zinc tin nitride in No. 26 by hybrid DFT (HSE06) => mean atomic volume 13.4 A^3/atom
Zr2CrNi9 in No. 123 by r2SCAN + SOC => spin contribution to the magnetization 0.20 T
Fddd Ag2SO4(001) on Pm-3m BaSnO3(100), fit 3 by r2SCAN+rVV10 => work of separation 0.953 J/m^2, shortest nearest-neighbour distance across the interface 2.14 Å, interface dipole potential step ΔV 0.909 eV
CrUS4 in No. 10 by r2SCAN+rVV10 => DOS-weighted average of E − E_VBM over occupied S 3p states -2.48 eV
Mg3ZnTe4 in No. 215, Li incorporated on the Mg sublattice, at the defect's most favorable μ limit by r2SCAN+rVV10 with HSE06 band edges (remark: further charges may be stable) => defect formation enthalpy with the Fermi energy at midgap 0.18 eV
C11H24BrNO2 in P-1 by r2SCAN+rVV10 => elastic stiffness C45 1.3 GPa, elastic stiffness C46 -1.5 GPa, elastic stiffness C56 0.3 GPa
AuRhGeS4 in Imma by hybrid DFT (HSE06) => mean atomic volume 18.4 A^3/atom
Ba2CuAu6Bi in C2/m by DFT (r2SCAN) => 400–700 nm absorption cross section per volume of a sphere in water in the small-particle limit 23 μm²/μm³, 700–1350 nm absorption cross section per volume of a sphere in water in the small-particle limit 4.6 μm²/μm³
YMnSe3 in Pnma by DFT (r2SCAN) => bulk modulus 73 GPa
Y4AgTe2Se in No. 10 by r2SCAN+rVV10 => Ag 4d orbital occupancy per atom 9.7, silver 4d band centre (filled states only, Fermi level at zero) -5.53 eV, Y 4d orbital occupancy per atom 2.2, yttrium 4d band centre (filled states only, Fermi level at zero) -2.72 eV, Te 5s orbital occupancy per atom 1.6, tellurium 5s band centre (filled states only, Fermi level at zero) -12.54 eV
iron germanide in No. 62 by DFT (r2SCAN) => interband part of Im ε(ω) at a photon energy of 0.5 eV 51, interband part of Im ε(ω) at a photon energy of 0.75 eV 40, interband part of Im ε(ω) at a photon energy of 1 eV 31, interband part of Im ε(ω) at a photon energy of 1.25 eV 28, interband part of Im ε(ω) at a photon energy of 1.5 eV 26, interband part of Im ε(ω) at a photon energy of 2 eV 19
Ga3AlP2Sb2 in No. 35, ε_[001] = +4.5%, uniaxial by hybrid DFT (HSE06) => mean atomic volume 24.9 A^3/atom
La2PtNi4Sb3 in No. 21, Cd incorporated on the Sb sublattice (5-fold site), sublattice concentration 1/9 by r2SCAN+rVV10 => DOS near E_F (about ±0.4 eV) 0.670 states/eV per atom
In3Ga5P5As3 in No. 25 by DFT-PBEsol => harmonic mean of the directional hole effective masses 0.130 m_e, median optical transition energy 3.919 eV
ScCrO3 in Pnma by r2SCAN+U => mean Sc Bader volume 8.4 Å³, mean Cr Bader volume 7.4 Å³, mean O Bader volume 11.3 Å³
(010) BaYF5 surface in No. 15, top layer 2 F, then Ba, from the bulk band edges by hybrid DFT (HSE06) => surface ionization potential 8.38 eV
alpha-PbO in P4/nmm by vdW-DF-cx => enthalpy of formation -1.14 eV per atom [observed: formation enthalpy = -217.3 kJ/mol (litharge, 298 K)]
TiAs2O6Br2 in P-3 by G0W0+BSE (remark: doubtful: the cells may differ in a second way, such as a distortion that only some of them made, so their differences needn't come from the stated change) => E_B of the lowest-lying direct exciton 0.653 eV
NaLiCu2O4 in Cm by DFT (r2SCAN) => Cu 3d orbital occupancy per atom 9.0, DOS-weighted average of E − E_VBM over occupied Cu 3d states -3.28 eV, O 2p orbital occupancy per atom 5.1, DOS-weighted average of E − E_VBM over occupied O 2p states -2.98 eV
TiVFe in No. 63 by DFT (r2SCAN) => average Bader charge of Ti 1.03 e, average Bader charge of V 0.13 e, average Bader charge of Fe -1.16 e
AlSbTeO6 in No. 149 by r2SCAN+D4 => calculated density 6.01 g/cm^3, signed distance to the hull of all other phases (positive above) 127 meV per atom
NiGa2TeO6 in C2/c by r2SCAN+U => root-mean-square displacement of tellurium atoms along a at 298 K 0.072 Å, rms vibrational amplitude of Te in the b direction at 298 K 0.066 Å, 298 K rms displacement ⟨u_c²⟩^(1/2) of tellurium atoms 0.068 Å, root-mean-square displacement of oxygen atoms along a at 298 K 0.091 Å, rms vibrational amplitude of O in the b direction at 298 K 0.088 Å, 298 K rms displacement ⟨u_c²⟩^(1/2) of oxygen atoms 0.081 Å
Zn(NH3)CO3 in Pna21, N on O's site, site 4a at 0.01 0.11 0.72 by r2SCAN+rVV10 with HSE06 band edges => unpaired electron number in the q = 0 state 1, unpaired electron number in the q = -1 state 0.00
RhAgPtAl5 in No. 156 by hybrid DFT (HSE06) => DOS near E_F (about ±0.2 eV) 0.152 states/eV per atom
M-type lutetium tantalate, Zr incorporated on the Lu sublattice by r2SCAN with HSE06 band edges => unpaired electron number in the q = +1 state 0.00, unpaired electron number in the q = 0 state 1, unpaired electron number in the q = -1 state 0.00
La3Ge2Si4 in No. 12 by DFT (r2SCAN) => minimum Si–Si interatomic distance 2.37 Å, shortest Ge–Si distance 2.45 Å, shortest La–Si distance 3.15 Å
(001) thallium(III) selenide surface in No. 15, top layer Se, then Se and Tl, from the bulk band edges by hybrid DFT (HSE06) => surface ionization potential 5.15 eV
La3NiAlS7 in P63, at 600 K by DFT (r2SCAN) => lattice thermal conductivity κ_L of an individual 100 nm crystallite along the a axis 0.75 W/mK, intragranular κ_lat along the b axis (grain size 100 nm) 0.75 W/mK, c-axis lattice thermal conductivity of a single 100 nm grain 1.0 W/mK
Sc6MoO12 in No. 148 by DFT (r2SCAN) => mean CLTE (1000 K) 9.8 10⁻⁶/K, mean CLTE (1300 K) 9.9 10⁻⁶/K
W3Ti in No. 40, at the lattice parameters of W3Mo by DFT (r2SCAN) => mean NN distance 2.593 Å, mean distance between the titanium site and the 14 closest atoms 2.933 Å
Ni2AuGa in No. 123 by DFT-PBEsol => lowest optical phonon frequency at Γ (imaginary shown as negative) 102.3 1/cm
Y2IrPdGa4 in No. 38 by DFT (r2SCAN) => plasma frequency ω_p 4.24 eV, root mean square (RMS) electron velocity on the Fermi surface 5.15 ×10⁵ m/s, ρ·λ 14.9 ×10⁻¹⁶ Ω m², ħω_p,min 3.47 eV, maximum plasma frequency 5.02 eV, figure of merit ρλ along the optimal transport axis 10.6 ×10⁻¹⁶ Ω m²